compound; symmetry; theory; remark; total spin moment [μB per formula unit]
GeMn2O4; Fd-3m; DFT (r2SCAN); not the ground state; 10.00